Simulation summary

Within r2SCAN+U+rVV10, Mn3OCl5 [P-1] is found to have a max. atomic-sphere spin moment m_s of 4.40 μB.
Within r2SCAN+U, manganese(II) chromite [Pnma, orthorhombic] is found to have a max. atomic-sphere spin moment m_s of 4.29 μB and a total energy of the lowest non-AM ordering minus that of the lowest AM ordering of -27 meV per magnetic atom.
Within r2SCAN+U, Hg2Co2O2(SO4)2·H2O [Pbcm, orthorhombic] is found to have a max. atomic-sphere spin moment m_s of 2.62 μB and a total energy of the lowest non-AM ordering minus that of the lowest AM ordering of -0.6 meV per magnetic atom.
CuNiSbS4 [Imma, orthorhombic] was studied in r²SCAN, where its max. atomic-sphere spin moment m_s equals 1.35 μB and its total energy of the lowest non-AM ordering minus that of the lowest AM ordering equals -31 meV per magnetic atom.
KMn(SO4)2 [C2/m, monoclinic] was studied in r2SCAN+U, where its max. atomic-sphere spin moment m_s equals 3.45 μB.
alpha-sodium vanadium oxyphosphate was studied in r2SCAN+U, where its max. atomic-sphere spin moment m_s equals 0.74 μB and its total energy of the lowest non-AM ordering minus that of the lowest AM ordering equals -4.0 meV per magnetic atom.
VCrC2 [R-3m, rhombohedral] was studied in r²SCAN, where its max. atomic-sphere spin moment m_s equals 1.74 μB.
Within r²SCAN, MnNb4C2S4 [P2/m, monoclinic] is found to have a max. atomic-sphere spin moment m_s of 4.13 μB.
Within r2SCAN+U+rVV10, Cd2FeI6 [C2/m, monoclinic] is found to have a max. atomic-sphere spin moment m_s of 3.67 μB.